Q: What does MACE-MPA-0 (machine-learned potential) give for GaInO3 (R-3)?
A: The unit cell volume (hexagonal axes) is 346.2 Å³ and the number of atoms in the cell is 30.

Task: estimate the PBE result for stishovite (SiO2) (P42/mnm).
Answer: unit cell volume 48.10 Å³ and number of atoms in the cell 6

Task: estimate the r2SCAN result for Sc4NaN3 (R-3m).
Answer: unit cell volume (hexagonal axes) 373.7 Å³ and number of formula units Z 3

Task: estimate the r2SCAN result for Y3C2 (C2/m).
Answer: unit cell volume (Z = 2) 212.8 Å³